{"compound": "tetragonal AgMg₂AlS₄", "space_group": "I4̄2m", "system": "n-type carriers", "method": "HSE06+SOC", "absolute Seebeck coefficient S(T = 300 K) at doping level N = 1e+18 cm⁻³ [μV/K]": -320, "absolute Seebeck coefficient S(T = 300 K) at doping level N = 1e+19 cm⁻³ [μV/K]": -141, "absolute Seebeck coefficient S(T = 300 K) at doping level N = 1e+20 cm⁻³ [μV/K]": -38}
{"compound": "NaHoS2", "space_group": "R-3m", "system": "electrons", "method": "HSE", "absolute Seebeck coefficient S(T = 300 K) at doping level N = 1e+18 cm⁻³ [μV/K]": -529, "absolute Seebeck coefficient S(T = 300 K) at doping level N = 1e+19 cm⁻³ [μV/K]": -332, "absolute Seebeck coefficient S(T = 300 K) at doping level N = 1e+20 cm⁻³ [μV/K]": -151, "absolute Seebeck coefficient S(T = 300 K) at doping level N = 1e+21 cm⁻³ [μV/K]": -41}
{"compound": "Rb2P3", "space_group": "Fmmm", "system": "holes", "method": "HSE06+SOC", "absolute Seebeck coefficient S(T = 300 K) at doping level N = 1e+18 cm⁻³ [μV/K]": 467, "absolute Seebeck coefficient S(T = 300 K) at doping level N = 1e+19 cm⁻³ [μV/K]": 273, "absolute Seebeck coefficient S(T = 300 K) at doping level N = 1e+20 cm⁻³ [μV/K]": 108, "absolute Seebeck coefficient S(T = 300 K) at doping level N = 1e+21 cm⁻³ [μV/K]": 29}
{"compound": "tetragonal B₂CS", "space_group": "I4̄2d", "system": "n-type carriers", "method": "HSE06+SOC", "absolute Seebeck coefficient S(T = 300 K) at doping level N = 1e+18 cm⁻³ [μV/K]": -454, "absolute Seebeck coefficient S(T = 300 K) at doping level N = 1e+19 cm⁻³ [μV/K]": -259, "absolute Seebeck coefficient S(T = 300 K) at doping level N = 1e+20 cm⁻³ [μV/K]": -102, "absolute Seebeck coefficient S(T = 300 K) at doping level N = 1e+21 cm⁻³ [μV/K]": -26}
{"compound": "tetragonal MgZn₃S₄", "space_group": "I4̄2m", "system": "n-type carriers", "method": "HSE06+SOC", "absolute Seebeck coefficient S(T = 300 K) at doping level N = 1e+18 cm⁻³ [μV/K]": -300, "absolute Seebeck coefficient S(T = 300 K) at doping level N = 1e+19 cm⁻³ [μV/K]": -125, "absolute Seebeck coefficient S(T = 300 K) at doping level N = 1e+20 cm⁻³ [μV/K]": -33}
{"compound": "tetragonal Ag₂BeSiSe₄", "space_group": "I4̄", "system": "hole carriers", "method": "HSE06+SOC", "absolute Seebeck coefficient S(T = 300 K) at doping level N = 1e+18 cm⁻³ [μV/K]": 544, "absolute Seebeck coefficient S(T = 300 K) at doping level N = 1e+19 cm⁻³ [μV/K]": 357, "absolute Seebeck coefficient S(T = 300 K) at doping level N = 1e+20 cm⁻³ [μV/K]": 220, "absolute Seebeck coefficient S(T = 300 K) at doping level N = 1e+21 cm⁻³ [μV/K]": 102}
{"compound": "monoclinic Ba₂SnS₄", "space_group": "P2₁/c", "system": "n-type carriers", "method": "r2SCAN+SOC", "absolute Seebeck coefficient S(T = 300 K) at doping level N = 1e+18 cm⁻³ [μV/K]": -408, "absolute Seebeck coefficient S(T = 300 K) at doping level N = 1e+19 cm⁻³ [μV/K]": -218, "absolute Seebeck coefficient S(T = 300 K) at doping level N = 1e+20 cm⁻³ [μV/K]": -77}
{"compound": "monoclinic BiTeS", "space_group": "C2/m", "system": "n-type carriers", "method": "r2SCAN+SOC", "remark": "The undoped crystal's own electrons and holes change the coefficient by 10 μV/K or more up to 10²⁰ per cm³ at 300 K, up to 10²⁰ at 600 K and up to 10²⁰ at 900 K, and the second set's often at heavier doping and lower temperature too. Those values hang on the overlap, and on giving electrons and holes the same relaxation time. r2SCAN can close a real gap. HSE06 gives these bands no gap", "absolute Seebeck coefficient S(T = 300 K) at doping level N = 1e+18 cm⁻³ [μV/K]": -78, "absolute Seebeck coefficient S(T = 300 K) at doping level N = 1e+19 cm⁻³ [μV/K]": -80, "absolute Seebeck coefficient S(T = 300 K) at doping level N = 1e+20 cm⁻³ [μV/K]": -88, "absolute Seebeck coefficient S(T = 300 K) at doping level N = 1e+21 cm⁻³ [μV/K]": -12}
{"compound": "AgCNH2S2", "space_group": "I-42d", "system": "electrons", "method": "r2SCAN+SOC", "absolute Seebeck coefficient S(T = 300 K) at doping level N = 1e+18 cm⁻³ [μV/K]": -514, "absolute Seebeck coefficient S(T = 300 K) at doping level N = 1e+19 cm⁻³ [μV/K]": -318, "absolute Seebeck coefficient S(T = 300 K) at doping level N = 1e+20 cm⁻³ [μV/K]": -140, "absolute Seebeck coefficient S(T = 300 K) at doping level N = 1e+21 cm⁻³ [μV/K]": -32}
{"compound": "cubic Ag₃(SeO₄)F", "space_group": "P4̄3m", "system": "hole carriers", "method": "HSE06+SOC", "absolute Seebeck coefficient S(T = 300 K) at doping level N = 1e+18 cm⁻³ [μV/K]": 656, "absolute Seebeck coefficient S(T = 300 K) at doping level N = 1e+19 cm⁻³ [μV/K]": 458, "absolute Seebeck coefficient S(T = 300 K) at doping level N = 1e+20 cm⁻³ [μV/K]": 264, "absolute Seebeck coefficient S(T = 300 K) at doping level N = 1e+21 cm⁻³ [μV/K]": 106}
{"compound": "BaSi6ON8", "space_group": "Imm2", "system": "electrons", "method": "r2SCAN+SOC", "absolute Seebeck coefficient S(T = 300 K) at doping level N = 1e+18 cm⁻³ [μV/K]": -590, "absolute Seebeck coefficient S(T = 300 K) at doping level N = 1e+19 cm⁻³ [μV/K]": -394, "absolute Seebeck coefficient S(T = 300 K) at doping level N = 1e+20 cm⁻³ [μV/K]": -214, "absolute Seebeck coefficient S(T = 300 K) at doping level N = 1e+21 cm⁻³ [μV/K]": -97}
{"compound": "tetragonal InGaN₂", "space_group": "I4̄2d", "system": "hole carriers", "method": "r2SCAN+SOC", "remark": "The undoped crystal's own electrons and holes change the coefficient by 10 μV/K or more up to 10¹⁹ per cm³ at 900 K, and the second set's often at heavier doping and lower temperature too. Those values hang on the gap, and on giving electrons and holes the same relaxation time. r2SCAN usually makes a gap too narrow. HSE06 gives these bands a gap of 1.50 eV", "absolute Seebeck coefficient S(T = 300 K) at doping level N = 1e+18 cm⁻³ [μV/K]": 607, "absolute Seebeck coefficient S(T = 300 K) at doping level N = 1e+19 cm⁻³ [μV/K]": 411, "absolute Seebeck coefficient S(T = 300 K) at doping level N = 1e+20 cm⁻³ [μV/K]": 229, "absolute Seebeck coefficient S(T = 300 K) at doping level N = 1e+21 cm⁻³ [μV/K]": 83}
{"compound": "tetragonal Ca₄Bi₂O", "space_group": "I4/mmm", "system": "hole carriers", "method": "r2SCAN+SOC", "remark": "The undoped crystal's own electrons and holes change the coefficient by 10 μV/K or more up to 10¹⁸ per cm³ at 900 K, and the second set's often at heavier doping and lower temperature too. Those values hang on the gap, and on giving electrons and holes the same relaxation time. r2SCAN usually makes a gap too narrow. HSE06 gives these bands a gap of 0.87 eV", "absolute Seebeck coefficient S(T = 300 K) at doping level N = 1e+18 cm⁻³ [μV/K]": 379, "absolute Seebeck coefficient S(T = 300 K) at doping level N = 1e+19 cm⁻³ [μV/K]": 195, "absolute Seebeck coefficient S(T = 300 K) at doping level N = 1e+20 cm⁻³ [μV/K]": 63}
{"compound": "monoclinic InAl₂As₃", "space_group": "Cc", "system": "hole carriers", "method": "HSE06+SOC", "absolute Seebeck coefficient S(T = 300 K) at doping level N = 1e+18 cm⁻³ [μV/K]": 483, "absolute Seebeck coefficient S(T = 300 K) at doping level N = 1e+19 cm⁻³ [μV/K]": 289, "absolute Seebeck coefficient S(T = 300 K) at doping level N = 1e+20 cm⁻³ [μV/K]": 120, "absolute Seebeck coefficient S(T = 300 K) at doping level N = 1e+21 cm⁻³ [μV/K]": 46}
{"compound": "KSn(SO4)F", "space_group": "P-1", "system": "holes", "method": "r2SCAN+SOC", "absolute Seebeck coefficient S(T = 300 K) at doping level N = 1e+18 cm⁻³ [μV/K]": 549, "absolute Seebeck coefficient S(T = 300 K) at doping level N = 1e+19 cm⁻³ [μV/K]": 352, "absolute Seebeck coefficient S(T = 300 K) at doping level N = 1e+20 cm⁻³ [μV/K]": 169, "absolute Seebeck coefficient S(T = 300 K) at doping level N = 1e+21 cm⁻³ [μV/K]": 52}
{"compound": "orthorhombic BaLaAuO₃", "space_group": "Cmcm", "system": "n-type carriers", "method": "HSE06+SOC", "absolute Seebeck coefficient S(T = 300 K) at doping level N = 1e+18 cm⁻³ [μV/K]": -580, "absolute Seebeck coefficient S(T = 300 K) at doping level N = 1e+19 cm⁻³ [μV/K]": -381, "absolute Seebeck coefficient S(T = 300 K) at doping level N = 1e+20 cm⁻³ [μV/K]": -184, "absolute Seebeck coefficient S(T = 300 K) at doping level N = 1e+21 cm⁻³ [μV/K]": -31}
{"compound": "tetragonal CaLa₂Ta₂N₆", "space_group": "I4/mmm", "system": "n-type carriers", "method": "HSE06+SOC", "absolute Seebeck coefficient S(T = 300 K) at doping level N = 1e+18 cm⁻³ [μV/K]": -407, "absolute Seebeck coefficient S(T = 300 K) at doping level N = 1e+19 cm⁻³ [μV/K]": -215, "absolute Seebeck coefficient S(T = 300 K) at doping level N = 1e+20 cm⁻³ [μV/K]": -80, "absolute Seebeck coefficient S(T = 300 K) at doping level N = 1e+21 cm⁻³ [μV/K]": -29}
{"compound": "rhombohedral Na₈SnSi₆O₁₈", "space_group": "R3̄m", "system": "hole carriers", "method": "r2SCAN+SOC", "remark": "The holes are so heavy that they may hop rather than move in bands, which the calculation assumes", "absolute Seebeck coefficient S(T = 300 K) at doping level N = 1e+18 cm⁻³ [μV/K]": 806, "absolute Seebeck coefficient S(T = 300 K) at doping level N = 1e+19 cm⁻³ [μV/K]": 607, "absolute Seebeck coefficient S(T = 300 K) at doping level N = 1e+20 cm⁻³ [μV/K]": 409, "absolute Seebeck coefficient S(T = 300 K) at doping level N = 1e+21 cm⁻³ [μV/K]": 211}
{"compound": "orthorhombic BaErCuS₃", "space_group": "Cmcm", "system": "hole carriers", "method": "HSE", "absolute Seebeck coefficient S(T = 300 K) at doping level N = 1e+18 cm⁻³ [μV/K]": 494, "absolute Seebeck coefficient S(T = 300 K) at doping level N = 1e+19 cm⁻³ [μV/K]": 302, "absolute Seebeck coefficient S(T = 300 K) at doping level N = 1e+20 cm⁻³ [μV/K]": 153, "absolute Seebeck coefficient S(T = 300 K) at doping level N = 1e+21 cm⁻³ [μV/K]": 59}
{"compound": "NZP-type BaZr₄(PO₄)₆", "system": "n-type carriers", "method": "r2SCAN+SOC", "remark": "The electrons are so heavy that they may hop rather than move in bands, which the calculation assumes", "absolute Seebeck coefficient S(T = 300 K) at doping level N = 1e+18 cm⁻³ [μV/K]": -683, "absolute Seebeck coefficient S(T = 300 K) at doping level N = 1e+19 cm⁻³ [μV/K]": -485, "absolute Seebeck coefficient S(T = 300 K) at doping level N = 1e+20 cm⁻³ [μV/K]": -288}
{"compound": "orthorhombic Ba₃B₂N₄", "space_group": "P2₁2₁2₁", "system": "n-type carriers", "method": "HSE06+SOC", "absolute Seebeck coefficient S(T = 300 K) at doping level N = 1e+18 cm⁻³ [μV/K]": -544, "absolute Seebeck coefficient S(T = 300 K) at doping level N = 1e+19 cm⁻³ [μV/K]": -348, "absolute Seebeck coefficient S(T = 300 K) at doping level N = 1e+20 cm⁻³ [μV/K]": -162, "absolute Seebeck coefficient S(T = 300 K) at doping level N = 1e+21 cm⁻³ [μV/K]": -22}
{"compound": "tetragonal BaSr₂GaO₄F", "space_group": "I4/mcm", "system": "n-type carriers", "method": "r2SCAN+SOC", "absolute Seebeck coefficient S(T = 300 K) at doping level N = 1e+18 cm⁻³ [μV/K]": -378, "absolute Seebeck coefficient S(T = 300 K) at doping level N = 1e+19 cm⁻³ [μV/K]": -190, "absolute Seebeck coefficient S(T = 300 K) at doping level N = 1e+20 cm⁻³ [μV/K]": -57}
{"compound": "ZnTe", "space_group": "P6422", "system": "holes", "method": "HSE06+SOC", "absolute Seebeck coefficient S(T = 300 K) at doping level N = 1e+18 cm⁻³ [μV/K]": 440, "absolute Seebeck coefficient S(T = 300 K) at doping level N = 1e+19 cm⁻³ [μV/K]": 243, "absolute Seebeck coefficient S(T = 300 K) at doping level N = 1e+20 cm⁻³ [μV/K]": 76}
{"compound": "orthorhombic Ca₂BiO₂(AsO₄)", "space_group": "Cmc2₁", "system": "hole carriers", "method": "r2SCAN+SOC", "remark": "The holes are so heavy that they may hop rather than move in bands, which the calculation assumes", "absolute Seebeck coefficient S(T = 300 K) at doping level N = 1e+18 cm⁻³ [μV/K]": 743, "absolute Seebeck coefficient S(T = 300 K) at doping level N = 1e+19 cm⁻³ [μV/K]": 545, "absolute Seebeck coefficient S(T = 300 K) at doping level N = 1e+20 cm⁻³ [μV/K]": 347, "absolute Seebeck coefficient S(T = 300 K) at doping level N = 1e+21 cm⁻³ [μV/K]": 156}
{"compound": "triclinic Ca₂ZrTiGe₂O₁₀", "space_group": "P1̄", "system": "n-type carriers", "method": "HSE06+SOC", "absolute Seebeck coefficient S(T = 300 K) at doping level N = 1e+18 cm⁻³ [μV/K]": -610, "absolute Seebeck coefficient S(T = 300 K) at doping level N = 1e+19 cm⁻³ [μV/K]": -413, "absolute Seebeck coefficient S(T = 300 K) at doping level N = 1e+20 cm⁻³ [μV/K]": -231, "absolute Seebeck coefficient S(T = 300 K) at doping level N = 1e+21 cm⁻³ [μV/K]": -94}
{"compound": "La2Ti2O7", "space_group": "Cmc21", "system": "holes", "method": "r2SCAN+SOC", "absolute Seebeck coefficient S(T = 300 K) at doping level N = 1e+18 cm⁻³ [μV/K]": 715, "absolute Seebeck coefficient S(T = 300 K) at doping level N = 1e+19 cm⁻³ [μV/K]": 517, "absolute Seebeck coefficient S(T = 300 K) at doping level N = 1e+20 cm⁻³ [μV/K]": 318, "absolute Seebeck coefficient S(T = 300 K) at doping level N = 1e+21 cm⁻³ [μV/K]": 122}
{"compound": "alpha-Mg₃Bi₂", "system": "hole carriers", "method": "r2SCAN+SOC", "remark": "The undoped crystal's own electrons and holes change the coefficient by 10 μV/K or more up to 10²⁰ per cm³ at 300 K, up to 10²⁰ at 600 K and up to 10²⁰ at 900 K, and the second set's often at heavier doping and lower temperature too. Those values, of which some even have their sign reversed, hang on the overlap, and on giving electrons and holes the same relaxation time. r2SCAN can close a real gap. HSE06 gives these bands no gap", "absolute Seebeck coefficient S(T = 300 K) at doping level N = 1e+18 cm⁻³ [μV/K]": -49, "absolute Seebeck coefficient S(T = 300 K) at doping level N = 1e+19 cm⁻³ [μV/K]": -47, "absolute Seebeck coefficient S(T = 300 K) at doping level N = 1e+20 cm⁻³ [μV/K]": -17, "absolute Seebeck coefficient S(T = 300 K) at doping level N = 1e+21 cm⁻³ [μV/K]": 24}
{"compound": "monoclinic Sc₂GeO₅", "space_group": "C2/c", "system": "n-type carriers", "method": "HSE06+SOC", "absolute Seebeck coefficient S(T = 300 K) at doping level N = 1e+18 cm⁻³ [μV/K]": -433, "absolute Seebeck coefficient S(T = 300 K) at doping level N = 1e+19 cm⁻³ [μV/K]": -243, "absolute Seebeck coefficient S(T = 300 K) at doping level N = 1e+20 cm⁻³ [μV/K]": -96, "absolute Seebeck coefficient S(T = 300 K) at doping level N = 1e+21 cm⁻³ [μV/K]": -15}
{"compound": "BaNb2O6", "space_group": "C2221", "system": "holes", "method": "r2SCAN+SOC", "remark": "The holes are so heavy that they may hop rather than move in bands, which the calculation assumes", "absolute Seebeck coefficient S(T = 300 K) at doping level N = 1e+18 cm⁻³ [μV/K]": 717, "absolute Seebeck coefficient S(T = 300 K) at doping level N = 1e+19 cm⁻³ [μV/K]": 519, "absolute Seebeck coefficient S(T = 300 K) at doping level N = 1e+20 cm⁻³ [μV/K]": 322, "absolute Seebeck coefficient S(T = 300 K) at doping level N = 1e+21 cm⁻³ [μV/K]": 135}
{"compound": "monoclinic SnGe₂F₈", "space_group": "C2/m", "system": "n-type carriers", "method": "r2SCAN+SOC", "absolute Seebeck coefficient S(T = 300 K) at doping level N = 1e+18 cm⁻³ [μV/K]": -645, "absolute Seebeck coefficient S(T = 300 K) at doping level N = 1e+19 cm⁻³ [μV/K]": -447, "absolute Seebeck coefficient S(T = 300 K) at doping level N = 1e+20 cm⁻³ [μV/K]": -249, "absolute Seebeck coefficient S(T = 300 K) at doping level N = 1e+21 cm⁻³ [μV/K]": -69}
{"compound": "trigonal Pb₃Mg₃(TeO₆)(PO₄)₂", "space_group": "P321", "system": "n-type carriers", "method": "r2SCAN+SOC", "absolute Seebeck coefficient S(T = 300 K) at doping level N = 1e+18 cm⁻³ [μV/K]": -428, "absolute Seebeck coefficient S(T = 300 K) at doping level N = 1e+19 cm⁻³ [μV/K]": -235, "absolute Seebeck coefficient S(T = 300 K) at doping level N = 1e+20 cm⁻³ [μV/K]": -81, "absolute Seebeck coefficient S(T = 300 K) at doping level N = 1e+21 cm⁻³ [μV/K]": -16}
{"compound": "trigonal CaAg₂S₂", "space_group": "P3̄m1", "system": "n-type carriers", "method": "r2SCAN+SOC", "absolute Seebeck coefficient S(T = 300 K) at doping level N = 1e+18 cm⁻³ [μV/K]": -296, "absolute Seebeck coefficient S(T = 300 K) at doping level N = 1e+19 cm⁻³ [μV/K]": -123, "absolute Seebeck coefficient S(T = 300 K) at doping level N = 1e+20 cm⁻³ [μV/K]": -34}